Computed values

* CaAuAs in P-6m2, +3% uniaxial strain along [1-100]: PET-MAD-S 1.6 (machine-learned potential) lowest optical-branch frequency at the BZ center (negative for an imaginary mode) 49.07 cm-1
* monoclinic AuSbO3 in C2/m, Er_{Sb}, in equilibrium with the phases into which the crystal would decompose: r2SCAN with HSE06 band edges (remark: further charges may be stable; The perfect crystal gains by a distortion that a defect or a carrier set off in another calculation, so it is probably unstable at 0 K, and these numbers are for the undistorted form) formation energy (E_F = E_g/2) 2.54 eV
* tetragonal Pr4Si2O7Se3 in I41/amd: r2SCAN meta-GGA Si-site V_zz -2.74 ×10²¹ V/m², silicon electric field gradient (EFG) asymmetry parameter 0.92
* tetragonal YZrCN in P4/mmm: r2SCAN meta-GGA rigidity modulus 151 GPa, modulus of elasticity in tension 361 GPa
* cubic HfZrZn4 in F-43m: r2SCAN meta-GGA DOS at the Fermi level (SOC included) 0.45 per eV per atom, cohesive energy with SOC 3.24 eV atom⁻¹
* Tl2Ge2O7 in P21/c: r2SCAN, without spin-orbit coupling, at 300 K m*_DOS,e 0.20 m0, m*_DOS,h 3.36 m0
* P-62m TaN(10-10) on R-3c GaF3(01-12): r2SCAN+rVV10 (remark: this method failed a lab check: work of separation) work of separation W_sep 2.00 J m⁻²
* monoclinic VBr3 in C2/m, spins alternating (100) planes: PBEsol+SOC (remark: doubtful: it includes the strain energy of another functional's geometry) relative energy vs. FM start 72.39 meV per V atom
* orthorhombic BaH(OH) in Pnma, (101) facet: r2SCAN meta-GGA surface formation energy 0.47 J m⁻²
* cubic HfRuIrIn in F-43m: r2SCAN meta-GGA g(E_F) 0.084 per eV per atom
* LiLa2FeO6 in R-3, (11-20) surface: r2SCAN meta-GGA surface formation energy 1.14 J m⁻²
* Er5GeS4 in I4/m: RPBE nitrogen adsorption energy calculated with the RPBE functional 0.09 eV
* monoclinic CsNaBaBr4 in P21/m: r2SCAN+rVV10 occupation n_5p per Cs atom 6.0, centre of gravity of the occupied Cs 5p states with respect to the top of the valence band -6.78 eV, occupation n_5p per Ba atom 6.0, centre of gravity of the occupied Ba 5p states with respect to the top of the valence band -11.38 eV, occupation n_4p per Br atom 5.8, centre of gravity of the occupied Br 4p states with respect to the top of the valence band -1.06 eV
* monoclinic CaCrP2O7 in P21/c: r2SCAN+U separation of the two highest valence bands in the VBM spin channel 0.00 eV
* tetragonal Ti5Sb3 in I4/mcm: PET-OMat-S (machine-learned potential) bulk modulus B 113 GPa
* Ti3CuAl3Ge2 in P-62m: r2SCAN meta-GGA (ρλ)_max (worst transport axis) 72.2 ×10⁻¹⁶ Ω m²